Formula & Space group & Functional & Result \\
\hline
Cl₆PoRb₂ & Fm3̄m & DFT (LDA) & volume of the conventional unit cell 994.2 Å³; number of atoms in the cell 36 \\
Mo₂Nb₂SSe₇ & P3m1 & PBE+D3(BJ) & unit cell volume 241.0 Å³; number of atoms in the cell 12; volume per atom 20.09 Å³ \\
CCaPRu₂ & Cmcm & DFT-PBEsol & unit-cell volume (Z = 4) 287.4 Å³ \\
Ge3Sn3N8 & Pm & PBEsol+D3 & cell volume (14 atoms) 201.3 Å³; volume per atom 14.38 Å³ \\
Ho₃MnNi₄Sb₄ & P4̄3m & DFT-r2SCAN & volume of the unit cell 240.7 Å³; number of atoms in the cell 12 \\
Hf2ZrVZn2Ga2 & C222 & DFT-r2SCAN & unit cell volume (16 atoms) 270.8 Å³ \\
SrAuAs & P-6m2 & PET-OMAD-S (machine-learned potential) & unit cell volume 73.00 Å³; number of formula units Z 1; volume per atom 24.33 Å³ \\
Fe₂Se₃V & P2₁/c & DFT-HSE06 & cell volume V 573.8 Å³; number of formula units Z 4; volume per atom 23.91 Å³ \\
GaN₄Sr₂Ta & I4̄ & DFT-PBE & volume of the conventional unit cell 261.4 Å³; number of formula units Z 2 \\
Cd₂HgMg₂SeTe₄ & Cm & optPBE-vdW & volume of the unit cell 690.3 Å³; number of formula units Z 2 \\
AgBa₄Pt & P4/mmm & DFT-r2SCAN & volume of the conventional unit cell (Z = 1) 243.1 Å³ \\
C40 Si₂V & P6₄22 & OFR2 & cell volume V 112.2 Å³; number of atoms in the cell 9 \\
BaMoSe₄ & I4₁/a & optPBE-vdW & cell volume 791.3 Å³; number of formula units Z 4 \\
AgF₃K & Pnma & DFT-r2SCAN & unit cell volume (Z = 4) 316.9 Å³; volume per atom 15.85 Å³ \\
Au₈NbPt₂Ta & C2/m & HISS & unit-cell volume (24 atoms) 405.6 Å³; volume per atom 16.90 Å³ \\
inverse spinel Cd₂O₄Sn & Imma & MACE-MPA-0 (machine-learned potential) & conventional cell volume 407.5 Å³; number of formula units Z 4 \\
AsCsMg & P2₁3 & r2SCAN+rVV10 & conventional cell volume (12 atoms) 390.1 Å³ \\
L12 FeNi₃ & - & EAM (force field) & conventional cell volume (4 atoms) 41.47 Å³; volume per atom 10.37 Å³ \\
AgIn3 & P63/mmc & DFT-r2SCAN & cell volume 215.3 Å³; number of formula units Z 2 \\
BeP₂Rb₄ & R3̄m & r2SCAN+D3(BJ)-ATM & unit cell volume (hexagonal axes, Z = 3) 744.7 Å³ \\
NSc₃Zr & R3̄m & DFT-r2SCAN & cell volume V (hexagonal axes) 1148 Å³; number of atoms in the cell 60 \\
Hf₂NbZn & P4/mmm & DFT-r2SCAN & volume of the unit cell 75.78 Å³; number of formula units Z 1 \\
AgCoRuV & Pmmm & AM05 & cell volume V 52.03 Å³; number of atoms in the cell 4 \\
AlGa₃Ru₄ & Pmmm & DFT-r2SCAN & unit cell volume (8 atoms) 107.4 Å³ \\